DFT results

compound & space group & theory & zz component of the Na electric-field-gradient tensor in its principal axis system [×10²¹ V/m²] & EFG asymmetry parameter η at the Na site & Na quadrupolar coupling constant CQ (absolute value) [MHz] & highest Na NQR frequency [MHz] & zz component of the Ag electric-field-gradient tensor in its principal axis system [×10²¹ V/m²] & EFG asymmetry parameter η at the Ag site \\
\hline
monoclinic AgHfNaTe₃ & P2₁/m, no. 11 & r2SCAN+rVV10 & 0.34 & 0.27 & 0.866 & 0.438 & 1.54 & 0.48 \\